Computed values

According to r2SCAN+rVV10, the HfTe$_{2}$/1L PtTe$_{2}$ junction has a unrelaxed work of separation of 0.256 J/m², a spacing of 3.64 Å, a work function of the contact of 4.84 eV and a change of vacuum level on adding the sheet of -0.0760 eV.
According to r2SCAN+rVV10, monolayer PtSe2 on AuAl2(111) has a unrelaxed work of separation of 0.916 J/m², a spacing of 2.35 Å and a work function of the contact of 4.50 eV.